Simulation summary

When β-CN2Sr is calculated with r2SCAN+rVV10, the total magnetic moment is 0.00 μB/formula unit.

When K2MnTe6U2 (space group C2/m) is calculated with r2SCAN+rVV10, the total magnetic moment is 9.00 μB/formula unit.

We ran r2SCAN on CuLi2Sn (space group F-43m) and found that its total magnetic moment is 0.00 μB/formula unit.

We ran r2SCAN+U on H2MnO6Pu (space group Cm) and found that its total magnetic moment is 5.0 μB/formula unit.

We ran r2SCAN on YCuAl (space group P-62m) and found that its total magnetic moment is 0.00 μB/formula unit.

When AcAg3F8 (space group Cm) is calculated with r2SCAN, the total magnetic moment is 0.00 μB/formula unit.

We ran optB86b-vdW on CaFe4O8 (space group R-3m) (remark: another spin order may be lower) and found that its total magnetic moment is 6.00 μB/formula unit.

When Mg7Si2Sb2 (space group Cmm2) is calculated with r2SCAN+rVV10, the total magnetic moment is 0.00 μB/formula unit.

We ran PBEsol on Ca2CuMnO6 (space group P4/mmm) (remark: another spin order may be lower) and found that its total magnetic moment is 2.30 μB/formula unit.

When Ag4MgNiSr6 (space group Amm2) is calculated with r2SCAN, the total magnetic moment is 0.00 μB/formula unit.

We ran r2SCAN on NiTaTe2 (space group Pmna) and found that its total magnetic moment is 0.00 μB/formula unit.

We ran r2SCAN on TiFe3 (space group Pm-3m) and found that its total magnetic moment is 5.82 μB/formula unit.

We ran r2SCAN on As3Cs20F8IrS16 (space group Cm) and found that its total magnetic moment is 0.00 μB/formula unit.

When AlN3SiZn (space group P2_1) is calculated with HSE06, the total magnetic moment is 0.00 μB/formula unit.

When Ac11RaSb4Te8 (space group Pmmm) is calculated with r2SCAN+rVV10, the total magnetic moment is 0.00 μB/formula unit.

We ran r2SCAN on O12Sc6W (space group R-3) and found that its total magnetic moment is 0.00 μB/formula unit.